At the PBEsol+DMFT level, rhombohedral intermetallic Sc4Pd2Al (R-3m, rhombohedral) shows an electronic specific heat coefficient of 17.290 mJ/(mol K²). At the PBEsol+DMFT level, tetragonal intermetallic Pt6NiBi (P4/mmm, tetragonal) shows an electronic specific heat coefficient of 18.032 mJ/(mol K²). According to PBEsol+DMFT, orthorhombic intermetallic VCo5 (Cmmm, orthorhombic) has an electronic specific heat coefficient of 36.150 mJ/(mol K²). According to PBEsol+DMFT, Ni3PtCu12 (Im-3m) has an electronic specific heat coefficient of 25.15 mJ/(mol K²). According to PBEsol+DMFT, tetragonal intermetallic Ti2Li (I4/mmm, tetragonal) has an electronic specific heat coefficient of 5.802 mJ/(mol K²). According to PBEsol+DMFT, tetragonal ZrNiCuSi2 (zirconium nickel copper silicide) (I-4m2, tetragonal) has an electronic specific heat coefficient of 3.285 mJ/(mol K²). According to PBEsol+DMFT, Mn2Hf3Si4 (C2/m) has an electronic specific heat coefficient of 14.445 mJ/(mol K²). At the PBEsol+DMFT level, orthorhombic TcPt3O6 (technetium platinum oxide) (Cmmm, orthorhombic) (-1.5% biaxial strain in the (010) plane) shows an electronic specific heat coefficient of 10.26 mJ/(mol K²). According to PBEsol+DMFT, orthorhombic intermetallic LaYCo2 (010) (Amm2, orthorhombic) (4.0 Å film) has an electronic specific heat coefficient of 59.60 mJ/(mol K²). At the PBEsol+DMFT level, cubic intermetallic Ni2CuSn (Fm-3m, cubic) (-3% biaxial strain in the (111) plane) shows an electronic specific heat coefficient of 5.412 mJ/(mol K²). According to PBEsol+DMFT, tetragonal intermetallic RuMn (P4/mmm, tetragonal) has an electronic specific heat coefficient of 21.22 mJ/(mol K²). At the PBEsol+DMFT level, RhCo7 (Fm-3m) (+1.5% biaxial strain in the (001) plane) shows an electronic specific heat coefficient of 104.56 mJ/(mol K²). According to PBEsol+DMFT, a (001) film of FeAs (about 9 Å thick, with P for the outermost As) has an electronic specific heat coefficient of 18.198 mJ/(mol K²). According to PBEsol+DMFT, hexagonal Ti3ZnN2 (titanium zinc nitride) (P63/mmc, hexagonal) has an electronic specific heat coefficient of 6.522 mJ/(mol K²). According to PBEsol+DMFT, monoclinic intermetallic Mg3Y4Fe2 (P2/m, monoclinic) has an electronic specific heat coefficient of 53.397 mJ/(mol K²). According to PBEsol+DMFT, orthorhombic intermetallic NbPt2 (100) (Immm, orthorhombic) (4.2 Å film) has an electronic specific heat coefficient of 9.249 mJ/(mol K²).